| Crystal | Space group | Case | Functional | Result |
|---|---|---|---|---|
| tetragonal In₂SiTe | I-42d | (110) surface | r2SCAN+rVV10 | surface formation energy 0.64 J m⁻² |
| monoclinic Au₂TeS₃ | Cc | - | r²SCAN | electron band mass 0.89 m_0 |
| hexagonal Ru₂B₃(10-10)/cubic gold(110), fit 3 | - | - | r2SCAN+rVV10 | work per unit area to separate the interface into two free surfaces 2.70 J m⁻²; shortest nearest-neighbor distance across the interface 2.15 Å; work function of Ru₂B₃ minus that of Au -0.00483 eV |
| monoclinic Sr₂Cr₂O₇ | C2/m | - | r2SCAN+U | shear modulus 20.2 GPa; Young's modulus 55.0 GPa; negative ratio of transverse to axial strain 0.36; calculated density 3.64 g/cm^3; inverse volume compressibility 63.3 GPa; universal anisotropic index 7.6 |
| Mg2ZnIrO6 | R3 | - | r²SCAN | nearest-neighbour Ir–O distance 1.91 Å; nearest-neighbour Zn–O distance 1.97 Å; nearest-neighbour Mg–O distance 2.01 Å |
| Pd4Cu | I4/mmm | - | r2SCAN+SOC | local orbital moment on Cu for spin quantisation along the c axis 0.002 μ_B; Cu orbital magnetic moment (spin quantization axis along a) 0.002 μ_B |
| tetragonal InAlSb₂ | I-42d | Mg incorporated on the In sublattice (Mg_In), at the defect's most favorable μ limit | r2SCAN+rVV10 with HSE06 band edges | formation energy E_f of the defect with charge 0 for a Fermi level at the top of the valence band 0.76 eV; formation energy E_f of the defect with charge -1 for a Fermi level at the top of the valence band 0.78 eV |
| kieserite (MgSO₄·H₂O) | - | vacancy on the H sublattice (V_H) | r2SCAN with HSE06 band edges | zero-phonon line for electron capture in charge state 0 5.87 eV; PL peak position for radiative electron capture by the 0 charge state 4.47 eV; PL band width W(300 K) for electron capture by the 0 state 0.94 eV |